First-principles data

Calculations on AgCuF₃ (space group #140) with r2SCAN yield a cell volume (Z = 4) of 241.8 Å³. With r2SCAN+rVV10, we obtain for Ge₂Te₂Se (space group #36) a cell volume (20 atoms) of 524.6 Å³. With PET-OMAD-S (machine-learned potential), we obtain for rock salt BaTe (space group #225) a cell volume (8 atoms) of 334.9 Å³ and a volume per atom of 41.87 Å³. Calculations on AsNF₂ (space group #36) with rVV10 yield a cell volume (16 atoms) of 242.6 Å³.